DFT results

Mn2Fe5Pt (space group Imm2) / r²SCAN (remark: not the ground state) / magnetic moment: 22.11 μB per formula unit
NaGa4 (space group I4/mmm) / r²SCAN / net magnetic moment per formula unit: 0.00 μB